Simulation summary

compound, symmetry, functional, result
Zr6ZnSb2, P-62m, PBEsol, unit-cell volume (Z = 1) 191.3 Å³
potassium hexafluoroantimonate (KSbF6), No. 148, HISS, "unit-cell volume (hexagonal axes, 24 atoms) 384.7 Å³; volume per atom 16.03 Å³"
Be4CdZn3S8, P3m1, PBEsol, unit-cell volume (16 atoms) 275.6 Å³
Li3CuNi2O6, No. 12, r²SCAN+U, unit-cell volume 202.6 Å³; number of atoms in the cell 24
Rb2SrAg2H6, No. 166, r2SCAN, "unit-cell volume (hexagonal axes, 33 atoms) 639.2 Å³"
Cs2CoSe2O6, No. 12, PBE+U, unit-cell volume (22 atoms) 404.6 Å³
Ca2ZrO4, Pbam, r2SCAN, unit-cell volume (Z = 2) 185.1 Å³
NbSiSb, No. 129, optB88-vdW, unit-cell volume (Z = 2) 114.3 Å³
PbHfSe3, P-1, r2SCAN, unit-cell volume 286.6 Å³; number of atoms in the cell 10
potassium azide (KN3), No. 123, LDA, unit-cell volume 62.29 Å³; number of formula units Z 1
SrZn3S4, No. 123, PET-OMAD-S (machine-learned potential), unit-cell volume 152.3 Å³; number of formula units Z 1
NaCaCdAs, No. 216, PBEsol, unit-cell volume 376.3 Å³; number of formula units Z 4; volume per atom 23.52 Å³
CuPt-ordered InGaP2, No. 160, PBEsol, unit-cell volume (hexagonal axes) 272.4 Å³; number of formula units Z 3; volume per atom 22.70 Å³
Ba8ZrTi7O24, No. 107, r2SCAN, unit-cell volume (80 atoms) 1054 Å³
Ca2Cd5Si, No. 123, PBEsol, unit-cell volume 179.2 Å³; number of atoms in the cell 8
GdTlSe2, No. 166, PET-OMat-S (machine-learned potential), unit-cell volume (hexagonal axes) 361.7 Å³; number of atoms in the cell 12